DFT results

- Bi2ZnF12 (P-1, #2): r²SCAN+rVV10 in-plane electron effective mass 0.83 mₑ, electron density-of-states effective mass 0.81 mₑ, CB effective density of states at 300 K 1.8e+19 per cm³, gap to the next-higher conduction band 0.77 eV, effective mass of a hole (m*h) 17 mₑ, effective mass of holes within the layers 12 mₑ